When Ni(111) on NaCl(110) (rock salt structure) is calculated with r2SCAN+rVV10, the interfacial separation is 2.46 Å.